DFT results

monoclinic gallium sesquisulfide / r²SCAN / electron–LO-phonon coupling constant α_e: 0.719 / polaron binding energy E_pol (electron): 26 meV / effective mass of the electron polaron: 0.31 m_e / Fröhlich coupling constant α for holes: 1.50 / stabilisation energy of the hole polaron: 57 meV / average longitudinal optical (LO) phonon energy: 36 meV
ZnCm2TiO6 [P21/c] / r²SCAN / size of the spin moment μ_S per curium atom with spin-orbit interaction included: 6.19 μ_B
TaSn₂S₃Se₃ [P3m1, trigonal], tellurium atom occupying a selenium lattice site (Te(Se)) (site 1 of 3), 1/12 substitution / rVV10 / D(E) averaged from about 0.4 eV below to about 0.4 eV above E_F: 0.328 states/eV per atom
InAl₃P₂As₂ [R3m, rhombohedral], 6 GPa / r²SCAN / mean atomic volume: 21.5 Å³/atom
NiAs-type PtSn [P6₃/mmc, hexagonal] / HSE06 / D(E) averaged from about 0.4 eV below to about 0.4 eV above E_F: 0.260 states/eV per atom
K₂LiCoH₆ [P3̄m1, trigonal] / r²SCAN / average phonon frequency of the K atoms: 113 cm⁻¹ / average phonon frequency of the Li atoms: 392 cm⁻¹ / average phonon frequency of the Co atoms: 221 cm⁻¹ / average phonon frequency of the H atoms: 1084 cm⁻¹
a-Cu₅₅B₁₆Zr₁₆Co₁₃ / r²SCAN (remark: a learned potential made the glass) / specific heat capacity in the harmonic approximation at 100 K: 0.232 J/(g K) / specific heat capacity in the harmonic approximation at 150 K: 0.301 J/(g K) / specific heat capacity in the harmonic approximation at 200 K: 0.339 J/(g K) / specific heat capacity in the harmonic approximation at 250 K: 0.362 J/(g K) / specific heat capacity in the harmonic approximation at 300 K: 0.377 J/(g K) / specific heat capacity in the harmonic approximation at 400 K: 0.395 J/(g K)
Ti2Pt2SnSi [Pm], N on Si's site, site 1a at 0.25 0 0.24 / r2SCAN with HSE06 band edges (remark: further charges may be stable) / zero-phonon transition energy for hole capture by the q = -2 defect: 0.74 eV / E_rel (h⁺ capture at q = -2): 0.10 eV / mean phonon energy of the q → q + 1 hole-capture transition with q = -2: 30 meV / lower bound on the electron–phonon coupling strength (Huang–Rhys S) for hole capture at defect charge -2: 3.4 / classical barrier for nonradiative hole capture in charge state -2: 0.98 eV / peak emission energy E_em for hole capture at charge -2 (if radiative): 0.63 eV
Sb16Se21S3 [P-1], As on Se's site / r2SCAN+rVV10, against HSE06's band edges / ionisation energy of the defect's deepest level with respect to the closer band edge: 0.63 eV / donor energy level below the bottom of the conduction band: 0.85 eV / dopant acceptor ionisation energy from the valence-band edge: 0.63 eV
BaPt2Si2 [Fddd] / r²SCAN / Ba 5p orbital occupancy per atom: 6.0 / centre of gravity of the occupied Ba 5p states with respect to the Fermi energy: -13.69 eV / Pt 5d orbital occupancy per atom: 9.0 / centre of gravity of the occupied Pt 5d states with respect to the Fermi energy: -4.35 eV / Si 3p orbital occupancy per atom: 3.0 / centre of gravity of the occupied Si 3p states with respect to the Fermi energy: -3.84 eV
magnesia, nitrogen–gallium defect pair (N(O)–Ga(Mg)) / HSE06 (remark: Ga_Mg–N_O(+4) may not be converged) / total spin moment for q = +4: 0 μ_B
Ni₂PdPt₆ [C2/m, monoclinic] / r²SCAN / N(E_F) with SOC: 0.79 per eV per atom
ScAlCr₂S₆ [R3, rhombohedral] / r2SCAN + SOC / spin magnetisation: 0.39 T
MoFe₂Ni [I4̄m2, tetragonal] / r²SCAN / absorption cross section per particle volume (C_abs/V) for a small sphere immersed in water, 400 to 700 nm: 7.1 μm²/μm³ / absorption cross section per particle volume (C_abs/V) for a small sphere immersed in water, 700 to 1350 nm: 3.4 μm²/μm³
In₃BN₃P [P3m1, trigonal], biaxial ε_∥ = +1%, (112̄0) plane / MACE-MPA-0 (machine-learned potential) / lowest optical-branch frequency at the BZ center (negative for an imaginary mode): 47.70 cm⁻¹
Ba₂Ni [P4₂/mnm, tetragonal] / r²SCAN / mean Bader charge on barium atoms: 0.79 e / mean Bader charge on nickel atoms: -1.58 e